First-principles data

We ran PBEsol+DMFT on hexagonal VTe2 (space group P63mc) and found that its Sommerfeld coefficient is 15.549 mJ/(mol K²).

We ran r2SCAN meta-GGA on rhombohedral AgLaO3 (space group R-3c) and found that its ΔE_hull is 121 meV atom⁻¹, its cohesive energy is 4.94 eV atom⁻¹, its electronic density of states at the Fermi level N(E_F) is 0.16 per eV per atom, its bare electronic specific heat coefficient γ is 1.90 mJ/(mol K²) and its D_calc is 7.26 g cm⁻³.

When LaAg3S3 (space group R-3) is calculated with harmonic phonons in HSE06 (as a correction to r2SCAN's), the S_vib (298 K, HSE06) is 291.2 J/(mol K), the HSE06 harmonic constant-volume heat capacity C_V at 298 K is 166.6 J/(mol K), the high-to-low edge ratio of the lowest-lying vibrational band gap with the HSE06 hybrid functional (1 for a gapless spectrum) is 1.2, the HSE06 highest zone-center phonon frequency without the non-analytical correction is 291 1/cm, the HSE06 most negative phonon frequency (0 if no imaginary modes) is 0 1/cm and the HSE06 frequency of the softest zone-centre optic mode (negative when imaginary) is 41 1/cm.

We ran r2SCAN meta-GGA on hexagonal CuY4C2S (space group P-6m2) and found that its ΔE_hull is 88 meV atom⁻¹, its cohesive energy is 5.68 eV atom⁻¹, its electronic density of states at the Fermi level N(E_F) is 0.28 per eV per atom, its bare electronic specific heat coefficient γ is 5.28 mJ/(mol K²) and its D_calc is 5.08 g cm⁻³.

We ran r2SCAN meta-GGA on orthorhombic Zn2NiZr (space group Cmcm) and found that its ΔE_hull is 23 meV atom⁻¹, its cohesive energy is 3.68 eV atom⁻¹, its electronic density of states at the Fermi level N(E_F) is 0.60 per eV per atom, its bare electronic specific heat coefficient γ is 5.64 mJ/(mol K²) and its D_calc is 7.75 g cm⁻³.

We ran r2SCAN meta-GGA on orthorhombic SnAu8Cu2 (space group Cmmm) and found that its ΔE_hull is 71 meV atom⁻¹, its cohesive energy is 3.47 eV atom⁻¹, its electronic density of states at the Fermi level N(E_F) is 0.29 per eV per atom, its bare electronic specific heat coefficient γ is 7.5 mJ/(mol K²), its D_calc is 15.74 g cm⁻³ and its heat of formation with spin-orbit effects included is 0.023 eV atom⁻¹.

When V2MoTiN4 (space group P-6m2) is calculated with PBEsol+DMFT, the Sommerfeld coefficient is 16.440 mJ/(mol K²).

We ran r2SCAN meta-GGA on tetragonal Sc5Si2Te (space group I4/mcm) and found that its ΔE_hull is 46 meV atom⁻¹, its cohesive energy is 4.81 eV atom⁻¹, its electronic density of states at the Fermi level N(E_F) is 0.74 per eV per atom, its bare electronic specific heat coefficient γ is 14.08 mJ/(mol K²), its D_calc is 4.10 g cm⁻³ and its heat of formation with spin-orbit effects included is -0.838 eV atom⁻¹.

We ran r2SCAN meta-GGA on Gd3GaO (space group Pm-3m) and found that its ΔE_hull is 55 meV atom⁻¹, its cohesive energy is 5.03 eV atom⁻¹, its electronic density of states at the Fermi level N(E_F) is 0.41 per eV per atom, its bare electronic specific heat coefficient γ is 4.90 mJ/(mol K²) and its D_calc is 8.61 g cm⁻³.

When hP16-WB3 (space group P63/mmc) is calculated with r2SCAN meta-GGA, the ΔE_hull is 11 meV atom⁻¹, the cohesive energy is 6.94 eV atom⁻¹, the electronic density of states at the Fermi level N(E_F) is 0.06 per eV per atom, the bare electronic specific heat coefficient γ is 0.60 mJ/(mol K²), the D_calc is 9.81 g cm⁻³ and the heat of formation with spin-orbit effects included is -0.286 eV atom⁻¹.

When Rh3IrZn (space group C2/m) is calculated with r2SCAN meta-GGA, the ΔE_hull is 80 meV atom⁻¹, the cohesive energy is 5.09 eV atom⁻¹, the electronic density of states at the Fermi level N(E_F) is 0.98 per eV per atom, the bare electronic specific heat coefficient γ is 11.55 mJ/(mol K²), the D_calc is 13.64 g cm⁻³ and the heat of formation with spin-orbit effects included is -0.115 eV atom⁻¹.

We ran r2SCAN+rVV10 on orthorhombic YbBr2 (space group Pbcn) and found that its isochoric heat capacity C_V at T = 50 K is 43.5 J/(mol K), its isochoric heat capacity C_V at T = 100 K is 63.3 J/(mol K), its isochoric heat capacity C_V at T = 200 K is 71.7 J/(mol K), its isochoric heat capacity C_V at T = 298 K is 73.2 J/(mol K), its isochoric heat capacity C_V at T = 600 K is 74.4 J/(mol K) and its isochoric heat capacity C_V at T = 1000 K is 74.7 J/(mol K).

When monoclinic Sn2Au3Ag4 (space group C2/m) is calculated with r2SCAN meta-GGA, the ΔE_hull is 81 meV atom⁻¹, the cohesive energy is 3.15 eV atom⁻¹, the electronic density of states at the Fermi level N(E_F) is 0.28 per eV per atom, the bare electronic specific heat coefficient γ is 6.03 mJ/(mol K²), the D_calc is 12.17 g cm⁻³ and the heat of formation with spin-orbit effects included is 0.000 eV atom⁻¹.

When monoclinic Y3CeN4 (space group P2/c) is calculated with r2SCAN meta-GGA, the ΔE_hull is 11 meV atom⁻¹, the cohesive energy is 6.32 eV atom⁻¹, the electronic density of states at the Fermi level N(E_F) is 0.39 per eV per atom, the bare electronic specific heat coefficient γ is 7.44 mJ/(mol K²) and the D_calc is 6.38 g cm⁻³.

When Ti3SiO (space group Cmcm) (element: Si) is calculated with a learned potential, harmonic, at constant volume, without any electrons' part, on a structure that the potential relaxed and DFT didn't, the harmonic vibrational heat capacity at T = 298 K using a machine-learning force field (MLFF) is 102.5 J/(mol K).

We ran r2SCAN meta-GGA on hexagonal Zn3Cu2Mg (space group P63/mmc) and found that its ΔE_hull is 90 meV atom⁻¹, its cohesive energy is 2.39 eV atom⁻¹, its electronic density of states at the Fermi level N(E_F) is 0.22 per eV per atom, its bare electronic specific heat coefficient γ is 3.06 mJ/(mol K²) and its D_calc is 6.89 g cm⁻³.

When Sc2Mo4Al3C3 (space group Cmcm) is calculated with r2SCAN meta-GGA, the ΔE_hull is 0.0 meV atom⁻¹, the cohesive energy is 5.81 eV atom⁻¹, the electronic density of states at the Fermi level N(E_F) is 0.56 per eV per atom, the bare electronic specific heat coefficient γ is 15.8 mJ/(mol K²) and the D_calc is 5.77 g cm⁻³.

We ran r2SCAN meta-GGA on cubic AlHfSr2O6 (space group Fm-3m) and found that its lowest optical phonon frequency at Γ (imaginary shown as negative) is 94.76 1/cm, its orientation-averaged linear thermal expansion coefficient α_L(300 K) is 7.701 ×10⁻⁶ K⁻¹, its Gruneisen gamma at 300 K is 1.453, its constant-pressure heat capacity at 300 K is 204.7 J/(mol K) and its standard entropy at 298.15 K is 221.6 J/(mol K).

We ran r2SCAN+rVV10 on amorphous silicon magnesium oxynitride (Mg/(Si+Mg) = 0.47, N/(N+O) = 0.43) (remark: a learned potential made the glass) and found that its S_vib(300 K) is 1.64 k_B per atom and its vibrational zero-point energy is 94.1 meV atom⁻¹.

When tetragonal AuPd2La2 (space group P4/mbm) is calculated with r2SCAN meta-GGA, the ΔE_hull is 15 meV atom⁻¹, the cohesive energy is 4.77 eV atom⁻¹, the electronic density of states at the Fermi level N(E_F) is 0.76 per eV per atom, the bare electronic specific heat coefficient γ is 8.95 mJ/(mol K²), the D_calc is 9.63 g cm⁻³ and the heat of formation with spin-orbit effects included is -0.873 eV atom⁻¹.

We ran r2SCAN+rVV10 on tetragonal NbF4 (space group I4/mmm) and found that its 50 K vibrational entropy is 11.5 J/(mol K), its 100 K vibrational entropy is 40.0 J/(mol K), its 200 K vibrational entropy is 91.0 J/(mol K), its 298 K vibrational entropy is 129.5 J/(mol K), its 600 K vibrational entropy is 207.5 J/(mol K) and its 1000 K vibrational entropy is 269.0 J/(mol K).

We ran r2SCAN meta-GGA on tetragonal GaPt2BaGe (space group I4mm) and found that its ΔE_hull is 89 meV atom⁻¹, its cohesive energy is 4.83 eV atom⁻¹, its electronic density of states at the Fermi level N(E_F) is 0.46 per eV per atom, its bare electronic specific heat coefficient γ is 5.45 mJ/(mol K²), its D_calc is 10.07 g cm⁻³ and its heat of formation with spin-orbit effects included is -0.780 eV atom⁻¹.

We ran r2SCAN+U on alpha-VO4Te (space group P21/c) and found that its isochoric heat capacity C_V at T = 50 K is 16.2 J/(mol K), its isochoric heat capacity C_V at T = 100 K is 45.0 J/(mol K), its isochoric heat capacity C_V at T = 200 K is 87.6 J/(mol K), its isochoric heat capacity C_V at T = 298 K is 111.6 J/(mol K), its isochoric heat capacity C_V at T = 600 K is 137.4 J/(mol K) and its isochoric heat capacity C_V at T = 1000 K is 145.2 J/(mol K).

We ran r2SCAN meta-GGA on Pt2AgSn (space group Fm-3m) and found that its ΔE_hull is 116 meV atom⁻¹, its cohesive energy is 4.61 eV atom⁻¹, its electronic density of states at the Fermi level N(E_F) is 0.37 per eV per atom, its bare electronic specific heat coefficient γ is 3.52 mJ/(mol K²), its D_calc is 15.12 g cm⁻³ and its heat of formation with spin-orbit effects included is -0.188 eV atom⁻¹.